* trigonal Mo2 Se6 Ti1 [P3m1, #156], -1.5% (0001) biaxial strain, out-of-plane dimension fixed: r2SCAN+D3(BJ) minimum optical phonon frequency ω_min at the Γ point (imaginary modes negative) 22.43 1/cm
* hexagonal Cu1 Hf1 Zn1 [P-6m2, #187]: DFT-PBEsol enthalpy of formation -0.19 eV per atom
* rhombohedral ordered AlAs0.4Sb0.6 [R3m, #160], v_Al^0 (site 1 of 5), 40-atom host supercell: DFT-r2SCAN average outward relaxation of the first-neighbor shell around the defect -0.225 Å, largest displacement magnitude among host-lattice atoms 0.264 Å
* rhombohedral Ba2 O6 Sr1 Te1 [R-3, #148], Sb_Te: r2SCAN with HSE06 band edges luminescence band width at 300 K for capture of an electron by the defect with charge 0 0.72 eV
* monoclinic Ba2 La1 O6 Ta1 [P21/c, #14], v_O, 4e site (0.2, 0.0, 0.27): r2SCAN with HSE06 band edges (remark: further charges may be stable) N_unpaired (q = +2) 0.00, N_unpaired (q = +1) 1, N_unpaired (q = 0) 0.00
* monoclinic Fe1 P4 Ru1 [P2/m, #10], (110)-oriented surface, 7.3 Å thick: HISS surface electron affinity (EA) 4.97 eV
* Ba2IrCu [R3m]: r2SCAN+rVV10 K_0 25 GPa
* tetragonal Ge3 Nb5 [I4/mcm, #140], calculated at 600 K: DFT-r2SCAN (remark: metallic, and in good metals electrons carry most of the heat; by r2SCAN, their part is 21 W/(m K) at 300 K; the lattice part leaves out scattering by electrons, so may be too high) lattice thermal conductivity (κ_l) along [100] 4.7 W/m-K, b-axis lattice thermal conductivity 4.7 W/m-K, c-axis lattice thermal conductivity 4.5 W/m-K
* orthorhombic Hf1 Sc1 Zn3 [Cmcm, #63]: DFT-r2SCAN ω_p 3.90 eV, r.m.s. Fermi speed 3.68 ×10⁵ m/s, bulk resistivity × electron mean free path 13.0 ×10⁻¹⁶ Ω m², minimum unscreened plasma frequency 2.22 eV, maximum Drude plasma frequency 5.14 eV, ρλ product along the best axis 8.35 ×10⁻¹⁶ Ω m²
* tetragonal N1 O4 Sc5 [I4/m, #87]: DFT-r2SCAN frequency of the highest optical mode at q = 0 neglecting LO–TO splitting 533 1/cm
* monoclinic Ag1 Au1 O2 Pt1 [P2/m, #10]: DFT-r2SCAN cell volume per atom 16.1 Å³ per atom
* tetragonal S2 V3 [I4/mmm, #139]: r2SCAN+rVV10 bare Drude plasma energy 3.28 eV, minimum unscreened plasma energy over polarizations 1.13 eV, lowest plasmon frequency 22.23 eV, opaque-surface solar absorptance α_sol 49 %, visible light transmission (VLT) through a 10 nm film 29 %, spectral width of the hyperbolic regime 0.11 eV
* cubic CmO2 [Fm-3m, #225]: DFT-r2SCAN theoretical bandgap energy 0.00 eV
* triclinic C12H9CdN3O4 [P-1, #2]: r2SCAN+rVV10 45 component of the elastic stiffness tensor in Voigt notation -0.2 GPa, 46 component of the elastic stiffness tensor in Voigt notation -1.3 GPa, 56 component of the elastic stiffness tensor in Voigt notation 0.6 GPa
* cubic Hf1 O1 S1 [P213, #198], Hf_i, optimal growth conditions for forming the defect: r2SCAN with HSE06 band edges (remark: further charges may be stable) E_f(q = +4, E_F = E_VBM) -1.80 eV, E_f(q = +3, E_F = E_VBM) -0.70 eV, E_f(q = +2, E_F = E_VBM) 1.29 eV, E_f(q = +1, E_F = E_VBM) 4.18 eV, E_f(q = -1, E_F = E_VBM) 11.85 eV, E_f(q = -2, E_F = E_VBM) 15.42 eV
* cubic Hf3 Li1 N4 [Pm-3m, #221]: DFT-r2SCAN cell volume per atom 11.0 Å³ per atom